Simulation summary

Crystal, Symmetry, Theory, Result
cubic Ta2NbIr, No. 225, rev-vdW-DF2, cell volume 266.9 Å³; number of atoms in the cell 16; volume per atom 16.68 Å³
tetragonal LiMg2AuAs2, No. 122, DFT-HSE06, unit cell volume (24 atoms) 474.7 Å³
HgZn4Te4S, I-4, Stillinger-Weber (force field), unit-cell volume 549.2 Å³; number of formula units Z 2
Ni2AlO2(BO3), Pbam, r2SCAN+U, conventional cell volume (Z = 4) 320.8 Å³
NbSi4C5, I-4m2, PET-OMAD-S (machine-learned potential), unit cell volume (Z = 2) 221.5 Å³; volume per atom 11.07 Å³
BaSiO2(CN2), Cm, PBE0, unit-cell volume 764.8 Å³; number of formula units Z 6; volume per atom 18.21 Å³
SnGe4, R3m, DFT-r2SCAN, unit cell volume (hexagonal axes) 757.3 Å³; number of formula units Z 6; volume per atom 25.24 Å³
tetragonal PbBi2Te4, No. 119, DFT-PBE, volume of the unit cell 521.2 Å³; number of formula units Z 2; volume per atom 37.23 Å³